Simulation summary

Th2CmO6 (P-3m1, #164) was studied in DFT-r2SCAN, where its energy above the ground-state hull equals 16 meV per atom, its energy of cohesion equals 7.42 eV per atom, its DOS at the Fermi level equals 0.19 per eV per atom, its γ_band equals 0.55 ×10⁻⁴ k_B/K per atom, its crystal density equals 10.48 g/cc and its net magnetic moment equals 6 μB per formula unit.
amorphous hafnium lanthanum oxynitride (La/(Hf+La) = 0.41, N/(N+O) = 0.29) was studied in r2SCAN+rVV10 (remark: a learned potential made the glass), where its vibrational entropy at room temperature equals 2.81 k_B per atom and its phonon zero-point energy equals 59.6 meV per atom.
Within DFT-r2SCAN, VPt12In3 (P4/mmm, #123) is found to have an energy above the ground-state hull of 0.0 meV per atom, an energy of cohesion of 5.48 eV per atom, a DOS at the Fermi level of 0.72 per eV per atom, a γ_band of 27.0 mJ/(mol K²), a crystal density of 17.97 g/cc and a formation energy with SOC of -0.446 eV per atom.
Within DFT-r2SCAN, ScCo3Al2 (P-3m1, #164) is found to have an energy above the ground-state hull of 21 meV per atom, an energy of cohesion of 4.67 eV per atom, a DOS at the Fermi level of 0.35 per eV per atom, a γ_band of 4.92 mJ/(mol K²) and a crystal density of 6.07 g/cc.
La4RhAg2In (R-3m) (+1% biaxial strain in the (0001) plane) was studied in PBEsol+DMFT, where its linear specific heat coefficient γ equals 11.416 mJ/(mol K²).
Within PBEsol+DMFT, NiPtSn2 (P-3m1) is found to have a linear specific heat coefficient γ of 4.548 mJ/(mol K²).
Measurements on Ti3AlC2 (P63/mmc) find a Sommerfeld coefficient of 4.5 mJ/(mol K²) (MAX phase, low-temperature heat capacity). Within r2SCAN with the coupling to phonons, Ti3AlC2 (P6_3/mmc, #194) is found to have a Sommerfeld constant from r2SCAN with any spin-orbit coupling correction included of 5.14 mJ/(mol K²).
Within PBEsol+DMFT, Co4Al3Ge (Pmmm, #47) is found to have a linear specific heat coefficient γ of 31.368 mJ/(mol K²).
TmCr4Al8 (I4/mmm, #139) was studied in DFT-r2SCAN, where its energy above the ground-state hull equals 2 meV per atom, its DOS at the Fermi level equals 0.29 per eV per atom, its γ_band equals 8.8 mJ/(mol K²), its crystal density equals 4.72 g/cc and its net non-4f magnetic moment equals 0.00 μB per formula unit.
ScHf2Pd9 (P4/mmm, #123) was studied in DFT-r2SCAN, where its energy above the ground-state hull equals 0.0 meV per atom, its energy of cohesion equals 5.37 eV per atom, its DOS at the Fermi level equals 0.12 per eV per atom, its γ_band equals 3.5 mJ/(mol K²), its crystal density equals 11.96 g/cc and its formation energy with SOC equals -0.897 eV per atom.
amorphous As15Ge6S79 was studied in r2SCAN+rVV10 (remark: a learned potential made the glass), where its vibrational entropy at room temperature equals 3.93 k_B per atom and its phonon zero-point energy equals 41.2 meV per atom.
V8O (P42/mnm) was studied in PBEsol+DMFT, where its linear specific heat coefficient γ equals 21.915 mJ/(mol K²).
Ti4WRh3 (P4/mmm, #123) was studied in DFT-r2SCAN, where its energy above the ground-state hull equals 31 meV per atom, its energy of cohesion equals 6.02 eV per atom, its DOS at the Fermi level equals 0.81 per eV per atom, its γ_band equals 15.28 mJ/(mol K²), its crystal density equals 9.45 g/cc and its formation energy with SOC equals -0.635 eV per atom.
SrCa3N2Br2 (Pm, #6) was studied in DFT-PBEsol, where its mean linear expansion coefficient α at room temperature equals 16.47 10⁻⁶/K, its macroscopic Grüneisen parameter at room temperature equals 1.564, its isobaric heat capacity C_p at room temperature equals 186.08 J/(mol K) and its S at 298.15 K equals 244.88 J/(mol K).
Within PBEsol+DMFT, Mo2Ru3Co3 (Amm2) is found to have a linear specific heat coefficient γ of 21.208 mJ/(mol K²).
BaMn2Am2O7 (I4/mmm, #139) was studied in r2SCAN+U, where its energy above the ground-state hull equals 59 meV per atom, its DOS at the Fermi level equals 0.23 per eV per atom, its γ_band equals 6.4 mJ/(mol K²), its crystal density equals 9.05 g/cc and its formation energy with SOC equals -2.777 eV per atom.